Within DFT (LDA), chalcopyrite copper aluminum selenide (I4̄2d, #122) (uniaxial strain ∥ [110]: +2.25%) is found to have an E(ε) − E(0) of 2.741 meV/atom and a uniaxial stress (+ tensile, − compressive) of 1.877 GPa. Within BLYP, a (110)-oriented surface of W₃MoCr₂ (P4/mmm, #123) (t_film = 4.3 Å) (remark: doubtful: it includes the strain energy of another functional's geometry) is found to have a surface energy γ of 2.38 J m⁻². Within r2SCAN+rVV10 with independent particles and HSE06's gap, where absorption reaches 1 per μm, chalcopyrite silver thioaluminate is found to have an optical absorption edge taken at α = 1 μm⁻¹ of 3.37 eV. Within hybrid DFT (HSE06), MnFeNi₄Ga₂ (P4/mmm, #123) (remark: doubtful: it includes the strain energy of another functional's geometry) is found to have a formation energy from the elements of -0.39 eV atom⁻¹. La₂MgAlSe₅ (Cmc2₁, #36) was studied in r2SCAN+rVV10, where its per-atom electron population of the occupied La(5d) states equals 1.9, its per-atom electron population of the occupied La(4f) states equals 0.2, its occupied La 4f band center relative to the Fermi level equals -3.18 eV, its per-atom electron population of the occupied Al(3p) states equals 1.7, its per-atom electron population of the occupied Se(4p) states equals 4.7 and its occupied Se 4p band center relative to the Fermi level equals -4.74 eV. Within DFT (r2SCAN), Hf₂ZrGa (P4/mmm, #123) is found to have an interband ε2 at 0.5 eV of 58, an interband ε2 at 0.75 eV of 57, an interband ε2 at 1 eV of 60, an interband ε2 at 1.25 eV of 40, an interband ε2 at 1.5 eV of 34 and an interband ε2 at 2 eV of 26. The point defect P_Al in zinc-blende aluminum monophosphide was studied in hybrid DFT (HSE06), where its photoluminescence linewidth at room temperature for recombination of a valence-band hole with the defect in charge state +1 equals 0.34 eV. Within DFT (r2SCAN), YMgCo₄ (F4̄3m, #216) is found to have a Fermi-level DOS projected onto Y 4d orbitals (per eV per Y atom) of 0.44 and a Fermi-level DOS projected onto Co 3d orbitals (per eV per Co atom) of 1.32. Cs₂Zn₃PuF₁₂ (C2/m, #12) was studied in r2SCAN+U, where its minimum zinc–fluorine bond distance d_min equals 1.96 angstrom, its minimum plutonium–fluorine bond distance d_min equals 2.17 angstrom and its minimum cesium–fluorine bond distance d_min equals 3.19 angstrom. Within r2SCAN+rVV10, C₁₈H₂₄N₁₀O₁₂Zn (P1̄, #2) is found to have an energy above hull (E_hull) of 182 meV/atom, a cohesion energy of 4.76 eV atom⁻¹ and a volumetric mass density of 1.83 g/cm³. Within PBEsol+SOC, a (101̄0)-oriented surface of Y₆FeSn₂ (P6̄2m, #189) (t_film = 7.0 Å) is found to have a work function of 3.24 eV. Within DFT (r2SCAN), Fe₂MnGa (Immm, #71) is found to have a Ga-site Vzz of 1.50 ×10²¹ V/m², an asymmetry parameter η of the Ga EFG tensor of 0.73, a size of the Ga NMR quadrupolar coupling CQ of 6.22 MHz and a highest Ga NQR frequency of 3.37 MHz. A (011̄2)-oriented surface of TlIn₂I₃ (P3̄m1, #164) was studied in r2SCAN+rVV10, where its surface energy γ equals 0.26 J m⁻². Within r2SCAN with HSE06 band edges, the point defect N_O in ferroelectric barium aluminum oxide (6c site (0.18, 0.68, 0.74), most favorable growth conditions for this defect) (remark: further charges may be stable) is found to have a formation energy at the VBM for charge state +3 of -0.02 eV, a formation energy at the VBM for charge state +2 of -0.01 eV, a formation energy at the VBM for charge state +1 of 1.11 eV, a formation energy at the VBM for charge state 0 of 2.12 eV and a formation energy at the VBM for charge state -1 of 5.04 eV. Zr₂NiRh (P2₁/m, #11) was studied in DFT (r2SCAN), where its Ni-site Vzz equals 2.77 ×10²¹ V/m², its asymmetry parameter η of the Ni EFG tensor equals 0.68, its size of the Ni NMR quadrupolar coupling CQ equals 10.8 MHz, its highest Ni NQR frequency equals 5.82 MHz, its Rh-site Vzz equals 7.96 ×10²¹ V/m² and its asymmetry parameter η of the Rh EFG tensor equals 0.34. Within DFT (r2SCAN), Cd5Mn3Se4Te4 (R3m) (remark: not the ground state) is found to have a magnetic moment of 0.94 μ_B/atom. 12R-Rb₂LiFeF₆ was studied in r2SCAN+U, where its minimum iron–fluorine bond distance d_min equals 1.93 angstrom, its minimum lithium–fluorine bond distance d_min equals 2.00 angstrom and its minimum rubidium–fluorine bond distance d_min equals 2.85 angstrom. BaMo2F8 (Immm) was studied in r2SCAN+U, where its elastic stiffness C11 equals 255 GPa, its elastic stiffness C12 equals 5.7 GPa, its elastic stiffness C13 equals 42.0 GPa, its elastic stiffness C22 equals 67.8 GPa, its elastic stiffness C23 equals 23.5 GPa and its elastic stiffness C33 equals 145 GPa. Within DFT (r2SCAN), Sc₆Ir₅Ag (Immm, #71) is found to have a DOS at EF of 0.38 per eV per atom. Within DFT (r2SCAN), BaSrAuIn (Amm2, #38) is found to have a λ at the reflectance dip of 410 nm and a reflectivity at the dip of 24 %. Within DFT (r2SCAN), a (101)-oriented surface of K₅Ag₆TbCu₂F₃₂ (P2, #3) (remark: may be polar) is found to have a surface energy γ of 0.35 J m⁻². La₂Pt (I4/mcm, #140) was studied in vdW-DF-cx, where its formation energy from the elements equals -0.71 eV atom⁻¹. Within HSE06+BSE, cotunnite (plumbous chloride) (Pnma, #62) (at p = 8 GPa) is found to have a n at 589 nm including e–h interaction of 2.664. In experiments on PbCl2 (cotunnite, Pnma) at ambient pressure, the refractive index is 2.2 (at 589 nm). Sc₈Ag₂Al (C2/m, #12) was studied in DFT (r2SCAN), where its average partial charge on scandium by Bader partitioning equals 0.84 e, its average partial charge on silver by Bader partitioning equals -2.12 e and its average partial charge on aluminum by Bader partitioning equals -2.35 e.